Simulation summary

Nb4FeNi [#124] by r2SCAN → elastic stiffness constant C11 283 GPa, elastic stiffness constant C12 146 GPa, elastic stiffness constant C13 133 GPa, elastic stiffness constant C33 313 GPa, elastic stiffness constant C44 56.4 GPa, elastic stiffness constant C66 41.5 GPa
ScPd2 [#12] by r2SCAN → elastic stiffness constant C11 195 GPa, elastic stiffness constant C12 130 GPa, elastic stiffness constant C13 99.8 GPa, elastic stiffness constant C22 191 GPa, elastic stiffness constant C23 105 GPa, elastic stiffness constant C33 224 GPa